formula	space group	method	hole effective mass (harmonic mean over directions) [m_0]
CdBH5	C2/c	PBEsol	0.803